| formula | symmetry | case | method | remark | result |
|---|---|---|---|---|---|
| In4Mg2CaBa | R-3m | - | r2SCAN | - | plasma frequency 3.39 eV; rms Fermi velocity 6.97 ×10⁵ m/s; resistivity times mean free path 31.6 ×10⁻¹⁶ Ω m²; lowest plasma frequency 2.93 eV; highest plasma frequency 3.60 eV; resistivity times mean free path along best axis 29.1 ×10⁻¹⁶ Ω m² |
| PtPdNiTa | I-4m2 | - | r2SCAN | - | permittivity at 633 nm (ε1) 19; permittivity at 633 nm (ε2) 27 |
| Ir4Nb3TaLa2 | C222 | - | PET-OMat-S (machine-learned potential) | without LO-TO splitting | top optical phonon 258 cm-1 |
| TaCuSr2O6 | C2/m | - | HSE06 | - | calculated band gap 1.63 eV |
| ZnY4N2S | P-6m2 | - | HSE06 | - | calculated band gap 0.00 eV |
| Zr3Te2Se | R32 | - | r2SCAN | - | lattice constant a 6.472 Å; lattice constant c 11.38 Å; density 7.336 g/cm³; mean distance to the nearest neighbour 2.854 Å |
| Rh2Mg3Sb4 | Cc | - | r²SCAN+rVV10 | - | density 6.33 g/cm³; energy above competing phases 160 meV/atom; cohesive energy 3.52 eV/atom; states at Fermi level 0.43 per eV per atom |
| Al6NbTa | P4/mmm | - | r2SCAN | - | nearest neighbours (Al–Al) 2.71 Å; nearest neighbours (Nb–Al) 2.71 Å; nearest neighbours (Ta–Al) 2.71 Å |
| K2PoCl8 | C2/m | - | r²SCAN + SOC | - | valence spin splitting 0.00 meV; valence spin splitting coefficient α 0.00 eV Å; conduction spin splitting 0.00 meV; conduction spin splitting coefficient α 0.00 eV Å |
| monolayer PtTeSe stacked on monolayer WSeS | - | - | r²SCAN+rVV10 with HSE06 band edges | this method failed a lab check: barrier for holes | hole barrier from the lower sheet into the upper -0.265 eV |
| RhYTeO6 | P-31c | at T = 300 K | r2SCAN | - | lattice thermal conductivity (a) 16 W/(m K); lattice thermal conductivity (b) 16 W/(m K); lattice thermal conductivity (c) 9.4 W/(m K) |
| YCaLiS3 | C2/m | - | r2SCAN | - | distance to the next valence band 0.10 eV |
| ZrCa2S4 | Pbam | - | r2SCAN | - | electron density of states mass 1.3 m_e; effective density of conduction states at 300 K 3.9e+19 per cm³; distance to the next conduction band 0.00 eV; hole mass 1.1 m_e; hole density of states mass 1.1 m_e; effective density of valence states at 300 K 2.9e+19 per cm³ |
| GaSrB2O6 | R-3 | biaxial ε_∥ = +0.5%, (0001) plane | PBEsol | - | lowest optical phonon at the zone centre (negative if imaginary) 122.9 cm⁻¹ |
| Zn2PdCa2 | Immm | (011) surface plane, outermost layer Ca, subsurface Zn | r2SCAN | - | surface energy 0.80 J/m2 |
| Sr2RaAs2 | P-3m1 | - | r²SCAN+rVV10 | - | mean Bader charge (Ra) 1.36 e; mean Bader charge (Sr) 1.37 e; mean Bader charge (As) -2.05 e |